orthorhombic CoTiAs [Pnma] / r²SCAN / atomic volume 13.3 Å³ per atom